Calculations on orthorhombic CsBiOF<sub>4</sub> (Pmma, orthorhombic) with r2SCAN yield a unit-cell volume (Z = 2) of 279.4 Å³.
Calculations on rhombohedral Bi<sub>2</sub>Te<sub>2</sub>S (R-3m, rhombohedral) with PBE+D3(BJ) yield a conventional cell volume (hexagonal axes, Z = 3) of 459.1 Å³.
With vdW-DF3-opt2, we obtain for ScRh (P4/mmm) a unit cell volume of 32.78 Å³ and a number of formula units Z of 1.
Calculations on trigonal Hf<sub>2</sub>ZrC<sub>2</sub>N (P3m1, trigonal) with PBE yield a volume of the unit cell (6 atoms) of 74.68 Å³.
Calculations on monoclinic Li<sub>4</sub>SrBi<sub>2</sub> (C2/m, monoclinic) with MACE-MPA-0 (machine-learned potential) yield a unit cell volume of 342.0 Å³ and a number of formula units Z of 2.
With r2SCAN+rVV10, we obtain for trigonal Er<sub>2</sub>CI<sub>2</sub> (P-3m1, trigonal) a volume of the unit cell of 130.3 Å³ and a number of atoms in the cell of 5.
With PET-OMat-S (machine-learned potential), we obtain for orthorhombic ordered RbSnCl<sub>2.5</sub>Br<sub>0.5</sub> (Cmmm, orthorhombic) a conventional cell volume of 726.3 Å³ and a number of atoms in the cell of 20.
Calculations on PbLuCuS3 (Cmcm) with r2SCAN+rVV10 yield a cell volume (Z = 4) of 494.6 Å³ and a volume per atom of 20.61 Å³.